Within DFT-PBEsol, delta-Pd2Al3 (P-3m1) (at 4.5 GPa) is found to have a DOS within ~0.2 eV of E_F of 0.228 states/eV per atom. Within DFT (r2SCAN), MoRhTaTi (P4mm) is found to have a DOS within ~0.2 eV of E_F of 0.495 states/eV per atom, a ⟨v_F⟩ of 3.233 10⁵ m/s, a polarization-averaged intraband plasma energy of 3.463 eV, a free-carrier plasma energy in the ab plane of 3.841 eV, a ρ × λ (directional average) of 19.32 10⁻¹⁶ Ω m² and a product of resistivity and electron mean free path in the ab plane of 15.65 10⁻¹⁶ Ω m². Within DFT (LDA), Pt3S2Se3Te (Cm) (-4.5% biaxial strain in the (010) plane, other dimensions held) is found to have a DOS within ~0.2 eV of E_F of 0.243 states/eV per atom. Ag3Ga (Pm-3m) was studied in DFT (r2SCAN), where its DOS within ~0.2 eV of E_F equals 0.310 states/eV per atom and its ⟨v_F⟩ equals 11.61 10⁵ m/s. Within DFT (LDA), CLu3Sn (Pm-3m) is found to have a DOS within ~0.2 eV of E_F of 0.372 states/eV per atom. GaNiPt2 (P4/mmm) (+6.75% shear strain between [001] and [100]) was studied in HSE12s (remark: doubtful: the cells may be in different spin or electronic states, so their differences needn't come from the stated change), where its DOS within ~0.2 eV of E_F equals 0.219 states/eV per atom, its spin polarisation near the Fermi level equals -27.03 %, its max. atomic spin moment m_s equals 1.595 μB and its strain energy per atom equals -8.933 meV atom⁻¹. Within DFT-PBEsol, HfN2Ti3 (P4mm) (+2.25% uniaxial strain along [001], other dimensions held) is found to have a DOS within ~0.2 eV of E_F of 0.488 states/eV per atom, a strain energy per atom of 5.747 meV atom⁻¹ and an axial stress under uniaxial loading (tensile positive) of 6.172 GPa. Within AM05, BCu6Sn2 (Fm-3m) (remark: doubtful) is found to have a DOS within ~0.2 eV of E_F of 0.343 states/eV per atom. Within DFT (LDA), MgCo2B2 (I4/mmm) is found to have a DOS within ~0.2 eV of E_F of 0.275 states/eV per atom. PdPt3 (I4/mmm) (+1.5% biaxial strain in the (001) plane) was studied in LDA (VWN), where its DOS within ~0.2 eV of E_F equals 1.819 states/eV per atom and its ⟨v_F⟩ equals 2.977 10⁵ m/s. Within WC, CrIr3 (Pm-3m) is found to have a DOS within ~0.2 eV of E_F of 0.728 states/eV per atom, a ⟨v_F⟩ of 5.697 10⁵ m/s, a spin polarisation near the Fermi level of 40.12 % and a max. atomic spin moment m_s of 1.634 μB. Within HSE03, CdTi3 (P6_3/mmc) is found to have a DOS within ~0.2 eV of E_F of 1.264 states/eV per atom.